Crystal; Symmetry; System; Theory; Remark; Result
Ca4MgSi2N6; Fddd; vanadium on the Mg site, growth conditions most conducive to defect formation; r²SCAN with HSE06 band edges; -; "defect formation energy at the valence band maximum (q = +2) -1.55 eV; defect formation energy at the valence band maximum (q = 0) 1.46 eV; defect formation energy at the valence band maximum (q = -1) 4.36 eV; defect formation energy at the valence band maximum (q = -2) 8.35 eV"
W3Ni2N; P4132; -; r2SCAN meta-GGA; -; "interband ε_2 at 0.5 eV 92; interband ε_2 at 0.75 eV 54; interband ε_2 at 1 eV 50; interband ε_2 at 1.25 eV 42; interband ε_2 at 1.5 eV 39; interband ε_2 at 2 eV 34"
Hf2TiS6; C2/m; holes; r²SCAN + SOC; The undoped crystal's own electrons and holes change the coefficient by 10 μV/K or more up to 10¹⁸ per cm³ at 600 K and up to 10¹⁹ at 900 K, and the second set's often at heavier doping and lower temperature too. Those values hang on the gap, and on giving electrons and holes the same relaxation time. r2SCAN usually makes a gap too narrow. HSE06 gives these bands a gap of 1.28 eV; "thermopower at 600 K for a doping level of 1e+18 cm⁻³ 576 uV/K; thermopower at 600 K for a doping level of 1e+19 cm⁻³ 460 uV/K; thermopower at 600 K for a doping level of 1e+20 cm⁻³ 265 uV/K; thermopower at 600 K for a doping level of 1e+21 cm⁻³ 98 uV/K"
CsCdInBr2Cl4; C2; -; GGA-PBEsol; -; ε_s 6.9